DFT results

GeSi7O16 (Immm) was studied in r2SCAN, where its depth of the electron polaron state below the conduction band minimum equals 2.62 eV, its stabilization energy due to electron self-trapping equals 0.89 eV and its self-trapping energy of a metal- or metalloid-centered electron polaron equals 0.89 eV. Interstitial S in Mg3HgS4 (Pmn21) was studied in r2SCAN with HSE06 band edges (remark: further charges may be stable), where its E_ZPL (hole capture, initial charge -2) equals 2.33 eV, its reorganisation energy λ for hole capture by a centre of charge -2 equals 0.64 eV, its avg. phonon energy (h⁺ capture at q = -2) equals 22 meV, its lower bound on the Huang–Rhys factor S for hole capture in charge state -2 equals 28.6, its classical barrier height Eb for nonradiative h⁺ capture at q = -2 equals 1.10 eV and its peak emission energy Eem for hole capture at charge -2 (if radiative) equals 1.68 eV. Within HSE06, Al1 Cs2 Na1 P2 (Ibam, no. 72) is found to have a calculated band gap Eg of 2.26 eV. Within r2SCAN, Ge1 P1 Ru2 (P2₁/m, no. 11) is found to have a mass per unit volume of 9.10 g/cc, an energy relative to the most stable decomposition products of -17 meV/atom, an E_coh of 5.45 eV per atom and a DOS at the Fermi level of 0.25 per eV per atom. Within a dielectric-dependent hybrid + spin-orbit coupling, the LaGaO₃/KNbO₃ interface, (001) orientation, at the in-plane lattice constant of SrTiO₃ (remark: this method failed a lab check: barrier for electrons) is found to have a conduction band offset Ec(KNbO₃) − Ec(LaGaO₃) of -2.733 eV. Ni3 Pt2 (Immm, no. 71) was studied in r2SCAN (remark: doubtful), where its magnetic moment equals 0.64 μB/atom. Within PET-OMat-S (machine-learned potential), Nb2Zn (I4/mmm) is found to have a ΔEf of 0.04 eV per atom. N2 S3 Y4 (C2/m, no. 12) was studied in HSE06, where its calculated band gap Eg equals 2.34 eV. Within r2SCAN+rVV10, S2 Te1 Zn3 (Fdd2, no. 43) is found to have a phonon MFP at 50% of cumulative κL at 300 K from the Boltzmann transport equation with r2SCAN of 196.2 nm, a r2SCAN-BTE orientationally averaged lattice thermal conductivity at 300 K in the isotopically pure limit of 11.51 W/m·K and a Γ_4ph/Γ_total of heat-carrying phonons at 300 K (r2SCAN, BTE) of 16.6 %. Within r2SCAN, Cu1 Ni6 Ta1 (P-6m2, no. 187) is found to have an absolute value of the nuclear quadrupole coupling constant of copper of 6.08 MHz and a max. NQR freq. (Cu) of 3.04 MHz. Cl6 K1 Os1 Tl1 (C2, no. 5) was studied in r2SCAN+rVV10 shifted to the HSE06 gap, where its n(0) equals 1.99, its high-frequency dielectric constant equals 3.97, its refractive index at a wavelength of 589 nm equals 2.05, its long-wavelength Δn equals 0.068, its birefringence at 589 nm equals 0.313 and its direct optical absorption onset E_onset at 1 μm⁻¹ equals 1.58 eV. stannite Ag2CdGeSe4 (I-42m) was studied in HSE06 + spin-orbit coupling, where its undoped electrical conductivity over relaxation time at 600 K equals 0.0011 ×10¹⁸ per Ω m s and its undoped electrical conductivity over relaxation time at 900 K equals 0.034 ×10¹⁸ per Ω m s.